Task: estimate the r2SCAN result for Hf3Co4Si4 [Immm] (no spin).
Answer: shear modulus μ 120 GPa and elastic modulus 299 GPa

Q: What does r2SCAN give for Cu₂SiS₃ [Cmc2₁, #36]?
A: The shear modulus μ is 40 GPa and the elastic modulus is 104 GPa.